Computed values

r2SCAN+SOC gives Sc6As2PSb3 (C2/m, #12) a volume of the unit cell of 540.4 Å³ and a number of formula units Z of 2. WC predicts that Au4InBi (R3, #146) has a volume of the unit cell (hexagonal axes, Z = 3) of 365.4 Å³. HISS gives Rb2NbSeBr3F2 (Fmm2, #42) a conventional cell volume of 1123 Å³ and a number of atoms in the cell of 36. optB86b-vdW predicts that InSbTe4 (C2/m, #12) has a conventional cell volume (12 atoms) of 372.1 Å³. r2SCAN+rVV10 gives HfZrCoSi2 (C2/m, #12) a unit-cell volume of 310.6 Å³ and a number of atoms in the cell of 20. DFT-PBE gives Mn2SbBi (P-6m2, #187) a unit cell volume of 86.72 Å³ and a number of formula units Z of 1. DFT (r2SCAN) predicts that MgHf(BO3)2 (R-3, #148) has a unit-cell volume (hexagonal axes, 30 atoms) of 293.7 Å³. hybrid DFT (HSE06) gives HfYB4 (Pmmm) a volume of the unit cell (6 atoms) of 65.26 Å³. DFT (r2SCAN) predicts that ZrCo4Cu (F-43m, #216) has a unit cell volume of 305.5 Å³ and a number of atoms in the cell of 24. PET-OMat-S (machine-learned potential) gives CeAsSb (P4/nmm, #129) a unit cell volume of 153.5 Å³ and a number of atoms in the cell of 6. DFT-PBEsol gives CsTlTiBr6 (P3m1, #156) a unit cell volume (Z = 1) of 288.2 Å³. TM gives BaPdP (P6_3/mmc, #194) a volume of the unit cell of 142.8 Å³ and a number of atoms in the cell of 6. r2SCAN+D3(BJ) predicts that HgSnSeTe (P-6m2, #187) has a volume of the unit cell of 289.0 Å³ and a number of formula units Z of 2. hybrid DFT (HSE06) gives Sc3CoAl3SiGe (P-6, #174) a unit cell volume of 148.9 Å³ and a number of atoms in the cell of 9. PET-MAD-S 1.6 (machine-learned potential) gives Ga3Al2N3P2 (R3m, #160) a unit cell volume (hexagonal axes) of 430.2 Å³ and a number of atoms in the cell of 30. DFT-PBE gives Cd2BiCl (R-3m, #166) a cell volume V (hexagonal axes) of 350.9 Å³ and a number of atoms in the cell of 12.